At the r2SCAN+rVV10 level, BaUTe4 in C2/m shows an EF-referenced center of mass of the occupied Te 5s partial DOS of -10.83 eV, an occupation n_5p per Te atom of 4.5 and an EF-referenced center of mass of the occupied Te 5p partial DOS of -2.44 eV.